{"formula": "CoTe2", "sg": "Pnnm", "xc": "DFT (PBEsol)", "unit cell volume [Å³]": 127.4, "number of atoms in the cell": 6}
{"formula": "Hf2InYO7", "sg": "Imma, No. 74", "xc": "SevenNet-l3i5 (machine-learned potential)", "cell volume V (44 atoms) [Å³]": 576.0}
{"formula": "RbLiH2", "sg": "P4/nmm", "xc": "DFT (PBE)", "volume of the conventional unit cell (8 atoms) [Å³]": 133.9}
{"formula": "ZrHfN3", "sg": "Pbam, No. 55", "xc": "DFT (r2SCAN)", "unit cell volume (20 atoms) [Å³]": 259.4, "volume per atom [Å³]": 12.97}
{"formula": "CaCd2As2", "sg": "P-3m1", "xc": "r²SCAN+rVV10", "unit cell volume [Å³]": 119.1, "number of formula units Z": 1}
{"formula": "L12 Co3Ta", "sg": "Pm-3m, No. 221", "xc": "DFT (PBEsol)", "cell volume V (Z = 1) [Å³]": 46.24}
{"formula": "MnV2Te4", "sg": "C2/m", "xc": "DFT (r2SCAN)", "cell volume V [Å³]": 353.2, "number of formula units Z": 2}
{"formula": "Y3NbN4", "sg": "Cmmm", "xc": "SevenNet-0 (machine-learned potential)", "conventional cell volume [Å³]": 217.1, "number of formula units Z": 2}